Within vdW-DF2, Hf2 Pd1 Pt1 [Amm2, #38] is found to have a unit cell volume of 160.6 Å³ and a number of formula units Z of 2. Within PET-OMat-S (machine-learned potential), Cu3 S1 Se3 Ta1 [R3m, #160] is found to have a unit cell volume (hexagonal axes) of 545.2 Å³ and a number of formula units Z of 3. Within SevenNet-l3i5 (machine-learned potential), B1 Ga1 Zr2 [R-3m, #166] is found to have a unit cell volume (hexagonal axes, 12 atoms) of 215.1 Å³ and a volume per atom of 17.92 Å³. Within PBEsol, Ag1 Co4 Ni1 [P-6m2, #187] is found to have a unit cell volume of 69.39 Å³, a number of formula units Z of 1 and a volume per atom of 11.57 Å³. As3 B2 Ga1 [P3m1, #156] was studied in PBEsol, where its unit cell volume (Z = 1) equals 98.50 Å³. Within r2SCAN, Fe2GaTe [P-62m] is found to have a unit cell volume (Z = 3) of 247.3 Å³ and a volume per atom of 20.61 Å³. Within HSE06, Cd5S2Se2Te [R3m] is found to have a unit cell volume (hexagonal axes) of 861.4 Å³ and a number of formula units Z of 3. Within SevenNet-l3i5 (machine-learned potential), Fe6InGe [P4/mmm] is found to have a unit cell volume (Z = 1) of 104.6 Å³ and a volume per atom of 13.07 Å³. Be2 Br4 S2 Si1 [Ibam, #72] was studied in r2SCAN, where its unit cell volume equals 1009 Å³, its number of formula units Z equals 4 and its volume per atom equals 28.04 Å³. Within PET-OMat-S (machine-learned potential), Cu2 In1 Sn3 [P-6m2, #187] is found to have a unit cell volume (Z = 1) of 133.5 Å³. Within r2SCAN, Na2AuBi [Cmme] is found to have a unit cell volume of 444.0 Å³ and a number of atoms in the cell of 16. Within r2SCAN+U, Mn1 O4 Sc2 [Fd-3m, #227] is found to have a unit cell volume of 691.0 Å³, a number of formula units Z of 8 and a volume per atom of 12.34 Å³. TiO [P-6m2] was studied in MACE-MPA-0 (machine-learned potential), where its unit cell volume equals 19.27 Å³ and its number of atoms in the cell equals 2. Within HSE06, WRu5Si4 [P4/mmm] is found to have a unit cell volume of 126.2 Å³ and a number of atoms in the cell of 10. Zr2NbNi4Si4 [Imm2] was studied in PBEsol, where its unit cell volume equals 299.7 Å³ and its number of formula units Z equals 2. Within r2SCAN+D3(BJ)-ATM, Hf5 Si1 [R32, #155] is found to have a unit cell volume (hexagonal axes) of 366.3 Å³, a number of formula units Z of 3 and a volume per atom of 20.35 Å³.